Computed values

Crystal; Space group; Functional; Result
C₂HfTa; No. 164; LDA; "cell volume 48.00 Å³; number of atoms in the cell 4; volume per atom 12.00 Å³"
Sr7Au5; C2/m; r2SCAN; "unit cell volume 839.8 Å³; number of atoms in the cell 24"
AgCo; No. 221; EAM (force field); conventional cell volume (Z = 1) 28.40 Å³
Cd5HgS6; Pm; MACE-MPA-0+D3(BJ) (machine-learned potential); "conventional cell volume 305.4 Å³; number of formula units Z 1"
ordered Ta₀.₅Nb₁.₅N₃; No. 26; r2SCAN; "unit-cell volume 199.6 Å³; number of atoms in the cell 20"
Ge₄SrThZn₄; No. 123; r²SCAN+rVV10; cell volume V (10 atoms) 198.4 Å³
CsCuSe₂Zn; No. 87; r2SCAN; unit cell volume (40 atoms) 1090 Å³
BiSbSe₂Te; No. 160; SevenNet-0+D3(BJ) (machine-learned potential); "unit cell volume (hexagonal axes, 15 atoms) 433.5 Å³; volume per atom 28.90 Å³"